Within HSE06+SOC, holes in CaSn2Se3 [Immm, No. 71] is found to have a thermoelectric power (TEP) at 300 K with doping of 1e+18 per cubic centimetre of 333 μV K⁻¹, a thermoelectric power (TEP) at 300 K with doping of 1e+19 per cubic centimetre of 154 μV K⁻¹ and a thermoelectric power (TEP) at 300 K with doping of 1e+20 per cubic centimetre of 50 μV K⁻¹.

Within r2SCAN+rVV10, glassy SiMgTiOx (Si:Mg:Ti = 54:26:20) (remark: a learned potential made the glass; this method failed its lab check; its conductivities tend to be low) is found to have an Allen–Feldman thermal conductivity κ_AF at T = 100 K of 0.486 W m⁻¹ K⁻¹, an Allen–Feldman thermal conductivity κ_AF at T = 150 K of 0.693 W m⁻¹ K⁻¹, an Allen–Feldman thermal conductivity κ_AF at T = 200 K of 0.836 W m⁻¹ K⁻¹, an Allen–Feldman thermal conductivity κ_AF at T = 250 K of 0.936 W m⁻¹ K⁻¹, an Allen–Feldman thermal conductivity κ_AF at T = 400 K of 1.11 W m⁻¹ K⁻¹ and an Allen–Feldman thermal conductivity κ_AF at T = 500 K of 1.17 W m⁻¹ K⁻¹.

Cd2Mg3S2Te3 [R3m, No. 160] ((0001)-plane biaxial strain: +1%) was studied in PET-MAD-S 1.6 (machine-learned potential), where its lowest optical-branch frequency at the BZ center (negative for an imaginary mode) equals 22.88 1/cm.

Within r2SCAN, Fe3Co [P4/mmm, No. 123] is found to have an ε_2 at 3 eV excluding the intraband (Drude) term of 17 and an ε_2 at 5 eV excluding the intraband (Drude) term of 5.8.